First-principles data

According to DFT (r2SCAN), AlN in Fm-3m has a volume of the conventional unit cell (Z = 4) of 65.65 Å³. At the MACE-MPA-0 (machine-learned potential) level, the chromium silicide Cr<sub>3</sub>Si in Fm-3m, cubic shows a volume of the unit cell (16 atoms) of 181.7 Å³ and a volume per atom of 11.35 Å³. According to DFT (PBEsol), ordered Ga<sub>0.5</sub>Al<sub>0.5</sub>Sb in P3m1, trigonal has a conventional cell volume of 115.8 Å³ and a number of atoms in the cell of 4. At the MACE-MPA-0 (machine-learned potential) level, Mn2CoNiP2 in Pmn21 shows a cell volume (Z = 2) of 135.9 Å³ and a volume per atom of 11.33 Å³.